Computed values

With PBEsol, we obtain for Fe2Al (P-3m1) a phonon-limited resistivity at 300 K along the best direction of 7.26 μΩ cm, a mean spin polarisation of a current that phonons alone scatter of 66 %, a size of the mean spin polarisation of a current that phonons alone scatter of 66 % and a largest spin polarisation along any direction of a current that phonons alone scatter of 72 %.